* Sc4W2Ge3C3 (C2/c, monoclinic): r2SCAN 4p-projected electron count per Ge site in the occupied bands 2.9, EF-referenced center of mass of the occupied Ge 4p partial DOS -3.32 eV, 2p-projected electron count per C site in the occupied bands 3.3, EF-referenced center of mass of the occupied C 2p partial DOS -3.85 eV
* HfTeO5 (C2/c, monoclinic): r2SCAN 2p-projected electron count per O site in the occupied bands 5.0, occupied O 2p band center relative to the valence band maximum -2.95 eV
* La4Al5Br2 (Cmmm, orthorhombic): r2SCAN 5d-projected electron count per La site in the occupied bands 2.1, EF-referenced center of mass of the occupied La 5d partial DOS -1.91 eV, 4f-projected electron count per La site in the occupied bands 0.1, EF-referenced center of mass of the occupied La 4f partial DOS -1.77 eV, 3p-projected electron count per Al site in the occupied bands 2.2, EF-referenced center of mass of the occupied Al 3p partial DOS -2.02 eV
* Pb3ZrTi2O9 (Pmm2, orthorhombic): r2SCAN 3d-projected electron count per Ti site in the occupied bands 2.0, occupied Ti 3d band center relative to the valence band maximum -3.48 eV, 2p-projected electron count per O site in the occupied bands 4.9, occupied O 2p band center relative to the valence band maximum -2.68 eV
* Ba4Se3 (R-3m): r²SCAN+rVV10 5p-projected electron count per Ba site in the occupied bands 6.0, EF-referenced center of mass of the occupied Ba 5p partial DOS -14.64 eV, 4p-projected electron count per Se site in the occupied bands 5.5, EF-referenced center of mass of the occupied Se 4p partial DOS -3.52 eV
* C30H18F4 (P-1, triclinic): r²SCAN+rVV10 2p-projected electron count per C site in the occupied bands 2.7, occupied C 2p band center relative to the valence band maximum -5.56 eV, 1s-projected electron count per H site in the occupied bands 0.7, occupied H 1s band center relative to the valence band maximum -6.68 eV, 2p-projected electron count per F site in the occupied bands 5.2, occupied F 2p band center relative to the valence band maximum -7.07 eV
* CePu4O10 (I4/mmm, tetragonal): r²SCAN+U 5d-projected electron count per Ce site in the occupied bands 1.4, occupied Ce 5d band center relative to the valence band maximum -3.40 eV, 4f-projected electron count per Ce site in the occupied bands 0.8, occupied Ce 4f band center relative to the valence band maximum -1.74 eV, 6d-projected electron count per Pu site in the occupied bands 1.3, occupied Pu 6d band center relative to the valence band maximum -3.52 eV
* RbTl3Np2Se6 (C2/m, monoclinic): r²SCAN+rVV10 5f-projected electron count per Np site in the occupied bands 3.9, occupied Np 5f band center relative to the valence band maximum -1.32 eV, 4p-projected electron count per Se site in the occupied bands 4.5, occupied Se 4p band center relative to the valence band maximum -2.28 eV
* TiIr (P4/mmm, tetragonal): r2SCAN 3d-projected electron count per Ti site in the occupied bands 2.8, EF-referenced center of mass of the occupied Ti 3d partial DOS -2.86 eV, 5d-projected electron count per Ir site in the occupied bands 8.0, EF-referenced center of mass of the occupied Ir 5d partial DOS -3.64 eV
* RuZnSn (I4/mmm, tetragonal): r2SCAN 4d-projected electron count per Ru site in the occupied bands 7.8, EF-referenced center of mass of the occupied Ru 4d partial DOS -2.24 eV, 3d-projected electron count per Zn site in the occupied bands 10, EF-referenced center of mass of the occupied Zn 3d partial DOS -7.59 eV, 5s-projected electron count per Sn site in the occupied bands 1.4, EF-referenced center of mass of the occupied Sn 5s partial DOS -7.66 eV
* Hf2FeCo (Fm-3m, cubic): r2SCAN 5d-projected electron count per Hf site in the occupied bands 3.1, EF-referenced center of mass of the occupied Hf 5d partial DOS -2.40 eV, 3d-projected electron count per Fe site in the occupied bands 6.9, EF-referenced center of mass of the occupied Fe 3d partial DOS -1.53 eV, 3d-projected electron count per Co site in the occupied bands 7.8, EF-referenced center of mass of the occupied Co 3d partial DOS -2.24 eV
* Y5Co2Sn (I4/mcm): r2SCAN 4d-projected electron count per Y site in the occupied bands 2.1, EF-referenced center of mass of the occupied Y 4d partial DOS -1.58 eV, 3d-projected electron count per Co site in the occupied bands 7.8, EF-referenced center of mass of the occupied Co 3d partial DOS -1.98 eV, 5s-projected electron count per Sn site in the occupied bands 1.4, EF-referenced center of mass of the occupied Sn 5s partial DOS -7.61 eV